Within SevenNet-0 (machine-learned potential), CdHg2Zn2O5 in R3m is found to have an average volume per atom of 15.5 Å³ per atom. Within DFT-r2SCAN, LiBiIn2O6 in R3 is found to have an E_f of -1.56 eV atom⁻¹. trigonal molybdenum sulfide selenide in No. 164 was studied in r2SCAN+rVV10, where its energy separation between the two highest valence bands equals 0.52 eV. Within r2SCAN+rVV10, triclinic Tl2USb2S6 in No. 2 is found to have a V_zz at the Tl nucleus of -4.10 ×10²¹ V/m², a Tl-site field-gradient asymmetry parameter of 0.89, a V_zz at the Sb nucleus of -18.3 ×10²¹ V/m², a Sb-site field-gradient asymmetry parameter of 0.17, a modulus of the antimony nuclear quadrupole coupling e²Qq/h of 240 MHz and a highest ν_NQR(Sb) of 71.5 MHz. Within DFT-r2SCAN, tetragonal ordered ZnSn0.5Si0.5As2 in No. 82 (calculated at 600 K) is found to have a lattice thermal conductivity of 6.8 W m⁻¹ K⁻¹, an isotope-pure lattice thermal conductivity (LTC) of 6.9 W m⁻¹ K⁻¹, a κ_ph with boundary scattering for 100 nm grains of 3.6 W m⁻¹ K⁻¹, a phonon thermal diffusivity D_ph of 3.9 mm²/s, a C_V per unit volume of 1.74 MJ/(m³ K) and a heat-capacity-weighted phonon–phonon linewidth in per cent of frequency of 1.6. Within DFT-r2SCAN, rhombohedral Ti6Cr7 in No. 166 is found to have a Ti 3d orbital occupancy per atom of 2.9, a normalized first moment of the occupied Ti 3d projected density of states about E_F of -1.23 eV, a Cr 3d orbital occupancy per atom of 5.3 and a normalized first moment of the occupied Cr 3d projected density of states about E_F of -1.62 eV. Within r2SCAN+U, cubic Cr3B7O13Br boracite is found to have a net spin moment of 0.00 μB/atom. Within DFT-r2SCAN, tetragonal Pm2Ni3OsGe4 in No. 115 is found to have a total DOS at the Fermi energy calculated with SOC of 0.36 per eV per atom. orthorhombic Gd2W2O9 in No. 63 was studied in DFT-r2SCAN, where its electron density-of-states effective mass equals 5.2 m_0, its effective DOS N_c (T = 300 K) equals 3e+20 cm⁻³, its energy separation to the next conduction band of the same spin equals 0.10 eV, its m_h equals 33 m_0, its effective hole mass for density of states calculations equals 18 m_0 and its N_V (300 K) equals 1.9e+21 cm⁻³. Within DFT-r2SCAN, Al on Si's site next to interstitial H in β-Si3N4 in P63/m is found to have an association energy (energy released on pairing) for Al_Si[-] + H_i[+] → (Al_Si-H_i)[0] of 0.92 eV and an association energy (energy released on pairing) for Al_Si[-] + H_i[-] → (Al_Si-H_i)[2-] of -0.44 eV. trigonal Nb4TaMo in No. 164 was studied in MACE-MPA-0 (machine-learned potential), where its Voigt–Reuss–Hill shear modulus equals 25.76 GPa, its VRH Young's modulus equals 74.05 GPa, its C11 equals 237.1 GPa, its C12 equals 168.6 GPa, its C13 equals 185.7 GPa and its C33 equals 221.7 GPa. Within r2SCAN+SOC, orthorhombic TiWPtAl3 in No. 38 (ε_[010] = -3%, uniaxial) is found to have an average volume per atom of 14.9 Å³ per atom.